Calculated properties

Within r²SCAN, intermetallic Zr₂V₃Co (space group R3̄m) is found to have an elastic shear modulus of 56.5 GPa, a Young's modulus of 152 GPa, a Poisson's ratio of 0.35, a D_calc of 6.91 g/cm^3, a hydrostatic bulk modulus of 164 GPa and a universal anisotropy of 0.29.
Within r²SCAN, magnesium scandium hafnium nitride (Mg₂ScHf₃N₆) (space group C2/m) is found to have a resistivity–mean free path product along the worst axis of 31.7 ×10⁻¹⁶ Ω m².
Within r²SCAN+rVV10 with HSE06 band edges, a Zn-on-Cd antisite (Zn_Cd) in cadmium zinc selenide (CdZn₃Se₄) (space group P4̄m2) (optimal growth conditions for forming the defect) is found to have a charge-state 0 formation energy (E_F at the VB maximum) of -0.02 eV.
Ca on Hf's site next to W on Hf's site in monoclinic HfO2 (space group P21/c) was studied in PBE0 (remark: the host may rearrange around Ca_Hf–W_Hf(+2)), where its (2+/0) level relative to the valence band maximum equals 1.13 eV.
Ba3 C3 N3 Rh1 (space group P6₃/m) was studied in r²SCAN, where its α_V/3 at 300 K equals 10.9 ×10⁻⁶ K⁻¹, its full-QHA average linear expansion coefficient α at 300 K equals 11.6 ×10⁻⁶ K⁻¹, its Grüneisen parameter γ at 300 K equals 1.14, its (∂P/∂T)_V at 300 K equals 1.7 MPa/K, its relative volume increase due to zero-point motion equals 0.60 % of volume and its 300 K volume equals 21.92 A^3/atom.
cadmium iron fluoride (CdFe₂F₆) (space group P4₂/mnm) was studied in r²SCAN+U shifted to the HSE06 gap, where its calculated onset energy in excess of the band gap E_g equals 2.66 eV, its direct optical absorption onset E_onset at 10 μm⁻¹ equals 6.32 eV, its optical absorption coefficient for vertical transitions at a wavelength of 589 nm equals 0.00 per μm and its ideal solar cell efficiency for a 0.5 μm thick absorber with direct absorption only equals 0.4 %.
Ge1 Mn1 O5 Sn1 (space group C2/c) was studied in r²SCAN+U, where its Ge 4s electron count per atom (filled states) equals 0.5, its normalized first moment of the occupied Ge 4s projected density of states about the VBM equals -7.75 eV, its Ge 4p electron count per atom (filled states) equals 1.0, its normalized first moment of the occupied Ge 4p projected density of states about the VBM equals -4.73 eV, its O 2p electron count per atom (filled states) equals 5.1 and its normalized first moment of the occupied O 2p projected density of states about the VBM equals -3.04 eV.
C6H3ClF5N (space group P-1) was studied in r²SCAN+rVV10, where its effective mass of conduction electrons along a direction inclined 21° to the reciprocal lattice vector a* equals 0.63 mₑ, its electron effective mass at 9° from [11̄1] equals 0.80 mₑ and its electron effective mass at 21° from [11̄1̄] equals 0.88 mₑ.
Within r²SCAN+rVV10 with HSE06 band edges, N on Te's site in CuInTe2 (space group I-42d) is found to have an acceptor ionization energy (0/1−) of 0.04 eV and a (0/1−) level's depth below the conduction band minimum of 0.98 eV.
intermetallic Y₂Cu₃AgGa₄ (space group P4̄m2) was studied in r²SCAN, where its unscreened Drude ħω_p equals 6.01 eV, its minimum unscreened plasma energy over polarizations equals 5.79 eV, its lowest plasmon excitation energy equals 13.75 eV, its Q_LSP (−ε′/ε″) at 633 nm equals 0.92, its percentage of solar radiation absorbed by an opaque slab equals 34 % and its visible light transmittance of a 10 nm film equals 38 %.
Within r²SCAN, calcium nickel tungsten oxide (Ca₂NiWO₆) (space group P2₁/c) is found to have a calculated bandgap of 2.56 eV.
Within r²SCAN+rVV10 shifted to the HSE06 gap, Br1 I1 Tl2 (space group P4/mmm) is found to have a calculated onset energy in excess of the band gap E_g of 0.50 eV, a direct optical absorption onset E_onset at 10 μm⁻¹ of 3.57 eV, an optical absorption coefficient for vertical transitions at a wavelength of 589 nm of 0.00 per μm and an ideal solar cell efficiency for a 0.5 μm thick absorber with direct absorption only of 7.2 %.